Compound & Space group & Method & Result \\
\hline
CrSbPoO6 & P-31c & r2SCAN+U & electrons per atom (filled shells, Cr 3d) 4.0; band centre from the valence band top (filled shells, Cr 3d) -2.02 eV; electrons per atom (filled shells, Sb 5s) 0.7; band centre from the valence band top (filled shells, Sb 5s) -8.49 eV; electrons per atom (filled shells, Sb 5p) 1.0; band centre from the valence band top (filled shells, Sb 5p) -5.37 eV \\
C14H19NO3S & P-1 & r2SCAN+rVV10 & electrons per atom (filled shells, C 2p) 2.9; band centre from the valence band top (filled shells, C 2p) -5.28 eV; electrons per atom (filled shells, H 1s) 0.7; band centre from the valence band top (filled shells, H 1s) -5.75 eV; electrons per atom (filled shells, O 2p) 4.6; band centre from the valence band top (filled shells, O 2p) -4.32 eV \\